At the DFT (r2SCAN) level, Mn2VGa (Fm-3m) shows an average Mn vibrational frequency ω_av of 186 cm⁻¹, an average V vibrational frequency ω_av of 205 cm⁻¹ and an average Ga vibrational frequency ω_av of 168 cm⁻¹.

According to DFT (r2SCAN), BaGd2Sc2O7 (P4_2/mnm) has an E_form of -3.67 eV per atom.

According to DFT (r2SCAN), CuMgZn2Se4 (I-42m) has an average Cu vibrational frequency ω_av of 137 cm⁻¹, an average Mg vibrational frequency ω_av of 242 cm⁻¹, an average Zn vibrational frequency ω_av of 140 cm⁻¹ and an average Se vibrational frequency ω_av of 147 cm⁻¹.

According to DFT (r2SCAN), Ti2SiN (R-3m) has a lowest zone-center optical phonon frequency (negative if imaginary) of 176.4 cm⁻¹.

According to r2SCAN+rVV10, Hg2SbBr (Pmma) has a hull distance of 35 meV/atom, a cohesion energy of 1.66 eV per atom, a mass density of 7.79 g/cc and a formation energy per atom including spin-orbit coupling of -0.230 eV per atom.

At the vdW-DF2 level, a neutral W vacancy defect (Vac_W) in W2Mo5 (I4/mmm) (35-atom cell, Mo-rich) (remark: doubtful: it includes the strain energy of another functional's geometry) shows a defect formation enthalpy ΔH_f of 1.80 eV.

According to DFT (r2SCAN), AgSbSe2 (I4_1/amd) has a density of states at the Fermi level with spin-orbit coupling of 0.11 per eV per atom.

At the DFT (r2SCAN) level, YGeF7 (P21/c) shows a vibrational contribution to the free energy at 50 K of 58 meV/atom, a vibrational contribution to the free energy at 100 K of 56 meV/atom, a vibrational contribution to the free energy at 200 K of 46 meV/atom, a vibrational contribution to the free energy at 298 K of 27 meV/atom, a vibrational contribution to the free energy at 600 K of -68 meV/atom and a vibrational contribution to the free energy at 1000 K of -250 meV/atom.

At the DFT (r2SCAN) level, Ag2Au6Si (P-62m) shows a 450 nm reflectance of 57 %, a 550 nm reflectance of 71 %, a 633 nm reflectance of 75 % and a 650 nm reflectance of 76 %.

According to DFT (r2SCAN), VMnNi14 (P4/mmm) has a V magnetic moment of -0.90 μ_B and a Mn magnetic moment of 3.56 μ_B.

At the DFT (r2SCAN) level, Y4CoIn3 (P4/mmm) shows a bulk elastic modulus of 65 GPa.

According to r2SCAN+U, K3MoO4 (P-1) has an E_form of -1.99 eV per atom.